We ran DFT-LDA on SiGe (Cm) and found that its cell volume V is 247.3 Å³, its number of formula units Z is 6 and its volume per atom is 20.61 Å³.
We ran DFT (PBE) on xenotime-type ScAsO<sub>4</sub> and found that its cell volume V (24 atoms) is 285.8 Å³ and its volume per atom is 11.91 Å³.
When Pb<sub>6</sub>SSe<sub>3</sub>Te<sub>2</sub> (Pm) is calculated with DFT-LDA, the cell volume V (Z = 1) is 338.7 Å³.
When IrGa (Pnma) is calculated with DFT (PBEsol), the cell volume V is 117.8 Å³, the number of formula units Z is 4 and the volume per atom is 14.72 Å³.
We ran SevenNet-l3i5 (machine-learned potential) on Mn<sub>6</sub>N (P-31m) and found that its cell volume V (Z = 1) is 73.46 Å³.
We ran WC on K<sub>2</sub>PtSi<sub>2</sub> (P-3m1) and found that its cell volume V (5 atoms) is 183.4 Å³.
When LuYOsAu (F-43m) is calculated with PET-MAD-S 1.6 (machine-learned potential), the cell volume V (Z = 4) is 329.1 Å³.
We ran EAM (force field) on NiCo<sub>3</sub> (Pmmm) and found that its cell volume V (4 atoms) is 44.39 Å³ and its volume per atom is 11.10 Å³.
When CrTaO<sub>4</sub> (I-4m2) is calculated with MACE-MPA-0 (machine-learned potential), the cell volume V is 149.5 Å³ and the number of atoms in the cell is 12.
When MnAlN<sub>2</sub> (I-42d) is calculated with r2SCAN meta-GGA, the cell volume V is 174.6 Å³, the number of atoms in the cell is 16 and the volume per atom is 10.91 Å³.
When BaSrZnS<sub>3</sub> (Pnma) is calculated with r2SCAN+rVV10, the cell volume V is 595.4 Å³ and the number of atoms in the cell is 24.
We ran PET-OMat-S+D3(BJ) (machine-learned potential) on hexagonal perovskite RbNiCl<sub>3</sub> and found that its cell volume V is 240.7 Å³ and its number of atoms in the cell is 10.
When double perovskite Ba<sub>2</sub>ZnMoO<sub>6</sub> is calculated with DFT (PBEsol), the cell volume V (Z = 4) is 526.4 Å³.
We ran MACE-MPA-0 (machine-learned potential) on Fe<sub>2</sub>Pt<sub>3</sub>Pd<sub>2</sub> (C2/m) and found that its cell volume V (14 atoms) is 206.3 Å³.
We ran HISS on Ca<sub>3</sub>SeSiC<sub>2</sub> (Cmmm) and found that its cell volume V (14 atoms) is 352.9 Å³.
When Ni<sub>3</sub>PdSi<sub>4</sub> (Pm) is calculated with rSCAN, the cell volume V is 101.5 Å³ and the number of atoms in the cell is 8.
When HfZrSe<sub>2</sub> (Pmmn) is calculated with r2SCAN+rVV10, the cell volume V is 158.6 Å³, the number of formula units Z is 2 and the volume per atom is 19.82 Å³.
We ran r2SCAN meta-GGA on SrB<sub>2</sub>O<sub>4</sub> (C2/c) and found that its cell volume V (Z = 4) is 343.8 Å³.
When ordered In<sub>0.25</sub>Ga<sub>0.75</sub>Sb<sub>0.75</sub>As<sub>0.25</sub> (Pmn2<sub>1</sub>) is calculated with r2SCAN+rVV10, the cell volume V (16 atoms) is 452.3 Å³.
When LiTaO3 (P4/mbm) is calculated with DFT (PBE), the cell volume V is 116.2 Å³ and the number of formula units Z is 2.
When K3In2I5 (C2/m) is calculated with HSE06 hybrid DFT, the cell volume V (20 atoms) is 899.4 Å³.
When Li<sub>5</sub>Cu<sub>3</sub> (P4/mmm) is calculated with PET-OMAD-S (machine-learned potential), the cell volume V is 109.8 Å³ and the number of atoms in the cell is 8.
When SnO2 (P6222) is calculated with PET-OMAD-S (machine-learned potential), the cell volume V is 202.5 Å³, the number of formula units Z is 3 and the volume per atom is 22.51 Å³.
When Tl5ICl8 (I-4) is calculated with r2SCAN+rVV10, the cell volume V (Z = 2) is 834.1 Å³.
When Mg<sub>5</sub>ZnO<sub>6</sub> (C2/m) is calculated with DFT-LDA, the cell volume V (Z = 2) is 220.5 Å³ and the volume per atom is 9.186 Å³.
When RuSi<sub>2</sub> (Fm-3m) is calculated with DFT (PBE), the cell volume V is 186.0 Å³ and the number of formula units Z is 4.
We ran PET-OMat-S (machine-learned potential) on CuAl<sub>5</sub> (P2/m) and found that its cell volume V is 92.58 Å³, its number of atoms in the cell is 6 and its volume per atom is 15.43 Å³.
We ran r2SCAN+D4 on GeH4 (P212121) and found that its cell volume V (20 atoms) is 267.2 Å³.
When half-Heusler ScNiSb (F-43m) is calculated with CHGNet 0.3.0 (machine-learned potential), the cell volume V is 230.4 Å³, the number of formula units Z is 4 and the volume per atom is 19.20 Å³.
When MgCdSe2 (P4/mmm) is calculated with HISS, the cell volume V is 86.84 Å³, the number of atoms in the cell is 4 and the volume per atom is 21.71 Å³.
When Heusler ScPd<sub>2</sub>In is calculated with DFT (PBE), the cell volume V (Z = 4) is 286.0 Å³.
When RbMgCrI<sub>6</sub> (P312) is calculated with DFT (PBEsol), the cell volume V (9 atoms) is 369.7 Å³.